| Crystal | Symmetry | Theory | Bulk modulus K [GPa] |
|---|---|---|---|
| FeSeCl₇ | P1 | r²SCAN+U+rVV10 | 13 |
| β-chromic phosphate | - | r²SCAN+U | 134 |
| LaFeC₂ | Cc | PET-OMat-S (machine-learned potential) | 135 |
| Sc₂Co₃Ga | R-3m | r²SCAN | 124 |